Simulation summary

crystal & symmetry & functional & reflectance at 450 nm [%] & reflectance at 550 nm [%] & reflectance at 633 nm [%] & reflectance at 650 nm [%] \\
\hline
Ba3 La3 Se8 Y1 & R-3m & r2SCAN+rVV10 & 17 & 12 & 10 & 10 \\
Ga1 Mg2 Pd5 Si2 & P4/mbm & r2SCAN meta-GGA & 47 & 58 & 56 & 57 \\
Hf2IrGa & P21/m & r2SCAN meta-GGA & 46 & 51 & 50 & 50 \\
Au2 Mg6 Pt1 & Immm & r2SCAN meta-GGA & 79 & 75 & 80 & 80 \\
Au1 Pt5 & C2/m & r2SCAN meta-GGA & 68 & 74 & 76 & 77 \\
Pt2CuAl & P4/mmm & r2SCAN meta-GGA & 55 & 58 & 62 & 63 \\
Hf1 Pt1 & Pnma & r2SCAN meta-GGA & 45 & 51 & 47 & 47 \\
C15 EuPd2 & - & r2SCAN meta-GGA & 55 & 57 & 55 & 56 \\
Cu1 S8 Zr4 & F-43m & r2SCAN meta-GGA & 30 & 36 & 38 & 36 \\
Zr2Si2TeS & P4mm & r2SCAN meta-GGA & 42 & 40 & 41 & 41 \\
In2 Pd1 & Fddd & r2SCAN meta-GGA & 62 & 64 & 66 & 67 \\
LaIrPd2Al4 & R-3m & r2SCAN meta-GGA & 44 & 51 & 51 & 52 \\